Formula & Symmetry & Method & Result \\
\hline
ZrAuAl & Pnma, no. 62 & r2SCAN meta-GGA & Zr spin moment magnitude (with SOC) 0.28 μ_B; total spin mag. moment incl. SO coupling 0.51 μB per formula unit \\
Cs2Pu3O8(SeO3)2 & P-1, no. 2 & r2SCAN meta-GGA & Pu spin moment magnitude (with SOC) 1.55 μ_B; total spin mag. moment incl. SO coupling 5.62 μB per formula unit \\
YbPdSb & F-43m & r2SCAN meta-GGA & Yb spin moment magnitude (with SOC) 0.30 μ_B; total spin mag. moment incl. SO coupling 0.32 μB per formula unit \\
Tl2CaMnI6 & R3, no. 146 & r2SCAN+U+rVV10 & Mn spin moment magnitude (with SOC) 4.62 μ_B \\